With optB86b-vdW, we obtain for Mg2CoZn3 (space group R-3m) a conventional cell volume (hexagonal axes) of 269.9 Å³ and a number of formula units Z of 3.